Simulation summary

We ran MACE-MPA-0 (machine-learned potential) on hexagonal V$_3$Ga (vanadium-gallium) (space group P6$_3$/mmc) and found that its formation enthalpy is -0.13 eV per atom.
We ran DFT (r2SCAN) on yttrium ruthenium rhodium carbide (YRuRh₂C) (space group P4/mmm) and found that its formation enthalpy is -0.43 eV per atom.
We ran DFT (r2SCAN) on BaPt2Sn2 (space group P21/m) and found that its formation enthalpy is -0.87 eV per atom.
When SnCdGe2As4 (space group P1) is calculated with hybrid DFT (HSE06) (remark: doubtful: it includes the strain energy of another functional's geometry), the formation enthalpy is 0.00 eV per atom.
We ran r2SCAN+SOC on tetragonal Al$_2$GaZn$_2$ (space group I4/mmm) and found that its formation enthalpy is 0.17 eV per atom.
We ran MACE-MPA-0 (machine-learned potential) on cubic BiScBa$_2$O$_6$ (space group Fm$\bar{3}$m) and found that its formation enthalpy is -2.56 eV per atom.
We ran PET-MAD-S 1.6 (machine-learned potential) on tetragonal TlAuPd$_2$ (space group P4$_2$/mmc) (remark: doubtful: it relaxed to a cell whose proportions differ from the given one's by over 8%) and found that its formation enthalpy is -0.18 eV per atom.
We ran DFT (r2SCAN) on tetragonal Al$_4$PdSi (space group I4$_1$/amd) and found that its formation enthalpy is -0.34 eV per atom.
We ran r2SCAN+U on monoclinic Fe$_2$ZnCuBa$_2$F$_{14}$ (space group C2/c) and found that its formation enthalpy is -3.00 eV per atom.
We ran DFT (r2SCAN) on hexagonal Zr$_4$GeC$_3$ (space group P6$_3$/mmc) and found that its formation enthalpy is -0.98 eV per atom.
We ran TPSS on Al6BP7 (space group R3m) (remark: doubtful: it includes the strain energy of another functional's geometry) and found that its formation enthalpy is -0.49 eV per atom.
We ran DFT (r2SCAN) on cubic RhTlFr$_2$F$_6$ (space group Fm$\bar{3}$m) and found that its formation enthalpy is -2.39 eV per atom.
When tetragonal Mg$_2$Sc (space group I4$_1$/amd) is calculated with DFT (r2SCAN), the formation enthalpy is -0.01 eV per atom.
When orthorhombic Sn$_3$HgCs$_2$Se$_8$ (space group P2$_1$2$_1$2$_1$) is calculated with vdW-DF2, the formation enthalpy is -0.58 eV per atom.
We ran DFT (r2SCAN) on monoclinic CdRb$_2$P$_2$O$_7$ (space group P2$_1$/c) and found that its formation enthalpy is -2.32 eV per atom.
When monoclinic VAlSeS$_3$ (space group C2/m) is calculated with r2SCAN+rVV10, the formation enthalpy is -0.95 eV per atom.
When orthorhombic Au$_5$Pd$_6$As (space group Immm) is calculated with DFT (r2SCAN), the formation enthalpy is -0.19 eV per atom.
When rhombohedral Cs$_2$B$_{12}$I$_{12}$ (space group R$\bar{3}$) is calculated with r2SCAN+rVV10, the formation enthalpy is -0.49 eV per atom.
When triclinic SrZnCoP$_2$O$_8$ (space group P$\bar{1}$) is calculated with r2SCAN+U, the formation enthalpy is -2.51 eV per atom.
When orthorhombic Ga$_2$AgSr$_2$ (space group Amm2) is calculated with DFT (r2SCAN), the formation enthalpy is -0.35 eV per atom.
When hexagonal Ni$_2$Co$_3$Y (space group P6/mmm) is calculated with PET-OMat-S (machine-learned potential), the formation enthalpy is -0.19 eV per atom.
We ran rSCAN on cubic CdNa$_2$F$_6$ (space group Fm$\bar{3}$m) (remark: doubtful: it includes the strain energy of another functional's geometry) and found that its formation enthalpy is -1.90 eV per atom.
When orthorhombic Zn$_6$TiSc$_5$ (space group Immm) is calculated with MACE-MPA-0 (machine-learned potential), the formation enthalpy is -0.33 eV per atom.
When tetragonal Cu$_4$Zr$_6$LuY (space group I4mm) is calculated with hybrid DFT (HSE06), the formation enthalpy is -0.09 eV per atom.
We ran r2SCAN+rVV10 on tetragonal Cd$_3$Se$_4$ (space group P$\bar{4}$2$_1$m) and found that its formation enthalpy is -0.56 eV per atom.
When tetragonal AuCo$_2$Hf$_5$ (space group I4/mcm) is calculated with DFT (r2SCAN), the formation enthalpy is -0.29 eV per atom.
We ran DFT (r2SCAN) on cubic SnCdLi$_2$ (space group Fm$\bar{3}$m) and found that its formation enthalpy is -0.32 eV per atom.
When tetragonal AlInAg$_2$Zn$_2$Zr$_2$ (space group P$\bar{4}$m2) is calculated with DFT (LDA) (remark: doubtful: it includes the strain energy of another functional's geometry), the formation enthalpy is -0.16 eV per atom.
We ran DFT (r2SCAN) on tetragonal AgRb$_2$F$_5$ (space group P4/mmm) and found that its formation enthalpy is -2.15 eV per atom.
We ran r2SCAN+rVV10 on orthorhombic EuAtCl (space group Pnma) and found that its formation enthalpy is -2.23 eV per atom.
We ran SevenNet-0 (machine-learned potential) on orthorhombic Pb$_3$Fe$_3$Ru$_3$TiHf$_2$ (space group Imm2) and found that its formation enthalpy is -0.08 eV per atom.
We ran r2SCAN+rVV10 on orthorhombic AuK$_5$O$_2$I$_2$ (space group Pbam) and found that its formation enthalpy is -1.42 eV per atom.